BaSr4Nb4O15 (P3m1) was studied in N12 (remark: doubtful: it includes the strain energy of another functional's geometry), where its energy of mixing ΔE_mix (reference states: Ba5Nb4O15 and Sr5Nb4O15, both in space group P-3m1) equals -1.047 meV/atom.
Within r2SCAN meta-GGA, Y2Cu2Ga3 (Cmcm) is found to have a plasma frequency of 3.36 eV, an rms Fermi velocity ⟨v_F²⟩^(1/2) of 3.84 ×10⁵ m/s, a figure of merit ρ_0λ of 18.4 ×10⁻¹⁶ Ω m², a minimum plasma frequency of 3.12 eV, a maximum Drude plasma frequency of 3.73 eV and a ρ_0λ along the best axis of 15.5 ×10⁻¹⁶ Ω m².
Within HSE06 hybrid DFT, antifluorite Na2Se is found to have an optical dielectric constant of 3.52, a refr. index of 1.88, a double refraction of 0.000, a normal-incidence reflectance below the band gap of 0.093 and an electronic polarizability of 8.38 Å³ per formula unit.
Ta3CoAl2C (Fd-3m) was studied in r2SCAN meta-GGA, where its volume-specific absorption cross-section σ_abs/V of a small sphere in H₂O (400–700 nm) equals 14 μm²/μm³ and its volume-specific absorption cross-section σ_abs/V of a small sphere in H₂O (700–1350 nm) equals 4.7 μm²/μm³.